Computed values

crystal & symmetry & case & theory & remark & result \\
\hline
Ni1 Sn1 Zr4 & P4/mcc & - & r2SCAN meta-GGA & - & Zr–Ni nearest-neighbor distance 2.75 Å; distance between nearest tin atoms 2.80 Å \\
Cr3Si-type Mo₃Al & - & evaluated at temperature T = 300 K & r2SCAN meta-GGA & - & phonon frequency at which cumulative κ_lat reaches 50% of the total 108 cm^-1; phonon frequency at which cumulative κ_lat reaches 90% of the total 174 cm^-1 \\
B2 Np1 Rh1 Ru2 & Cmmm & 237Np Mössbauer spectrum & r2SCAN meta-GGA & - & δIS (Np, rel. to NpAl₂) -5 mm/s \\
AgAuSn4 & P2/m & - & r2SCAN meta-GGA & - & spectral width of the hyperbolic regime 0.00 eV; average imaginary part of the interband relative permittivity (800–2500 nm) 48 \\
Cu1 Pd5 Pt2 & Immm & - & r2SCAN meta-GGA & - & PDOS(EF) of palladium 4d orbitals per eV per atom of Pd 1.63; PDOS(EF) of platinum 5d orbitals per eV per atom of Pt 1.64; PDOS(EF) of copper 3d orbitals per eV per atom of Cu 0.32 \\
Au4 Sc1 & I4/m & - & r2SCAN meta-GGA & - & average Bader volume of Sc 10.1 Å3; average Bader volume of Au 19.6 Å3 \\
Nb1 O4 Ti1 & P1̄ & - & HSE06 hybrid DFT & - & calculated band gap 1.94 eV \\
Ruddlesden–Popper Sr₃V₂O₇ & I4/mmm & - & PBEsol+DMFT & - & maximum PM-phase persistent d-shell moment 0.488 μ_B; maximum short-time (τ = 0) d-shell moment 1.578 μ_B; quasiparticle mass enhancement factor m*/mb 1.750 \\
Rb3AgBe2F8 & P-3m1 & - & r2SCAN meta-GGA & - & E_hull 11 meV atom⁻¹; energy of cohesion 4.43 eV atom⁻¹; density 4.02 g/cm3 \\
Ag1 Cu2 Ga1 S4 & I4̄2m & - & HSE06 hybrid DFT & - & calculated band gap 0.00 eV \\
zinc(II) oxide & P3m1 & - & r2SCAN meta-GGA & - & constant-volume specific heat (Cv, 298 K) 0.490 kJ/(kg K) \\
Na1 Se1 Te1 Y1 & I2₁2₁2₁ & biaxial ε∥ = -1.6%, (001) plane & DFT (PBEsol) & doubtful: it relaxed to a cell whose proportions differ from the given one's by over 8% & frequency of the lowest Γ-point optical mode (negative values denote imaginary frequencies) 47.39 cm^-1; mean clamped-ion dielectric constant 6.063; static refractive index n(0) averaged over directions 2.462 \\